Calculated properties

1. Ir2FeMo (P4/mmm), +1.2% [001] uniaxial strain: HSE V/N 13 Å³/atom
2. Ga5La3SiO14 (P3): r²SCAN (remark: signs depend on the cell's orientation) piezoelectric modulus e11 -0.25 C/m2, piezoelectric modulus e14 -0.01 C/m2, piezoelectric modulus e15 0.25 C/m2, piezoelectric modulus e22 0.64 C/m2, piezoelectric modulus e31 3.64 C/m2, piezoelectric modulus e33 3.51 C/m2
3. Sc8Se (P-62m): r²SCAN interband ε_2 at 0.5 eV 16, interband ε_2 at 0.75 eV 13, interband ε_2 at 1 eV 23, interband ε_2 at 1.25 eV 24, interband ε_2 at 1.5 eV 25, interband ε_2 at 2 eV 22
4. Nb3TiCN3 (P4mm): BEEF-vdW DOS near E_F (about ±0.2 eV) 0.461 states/eV per atom
5. Mn3Si6O16 (P-1): r2SCAN+U+rVV10 calculated E_g 1.6 eV
6. C13H8ClF2NO (P-1): r2SCAN+rVV10 shifted to the HSE06 gap direct absorption edge (α = 1 μm⁻¹) 3.95 eV, calculated E_onset − E_g 0.15 eV, direct absorption edge (α = 10 μm⁻¹) 4.16 eV, linear absorption coefficient (direct transitions, 589 nm) 0.00 per μm, limiting efficiency of a 0.5-micrometre-thick solar cell based on the direct absorption spectrum 0.1 %
7. In2Ba2O5 (C2/c): r²SCAN ΔH_f -2.3 eV per atom
8. SnAg2Te2Se (Cmc21): r2SCAN+rVV10 m_e* along c 0.051 m_e, effective mass of electrons along the crystallographic b axis 0.076 m_e, m_e*[100] 0.11 m_e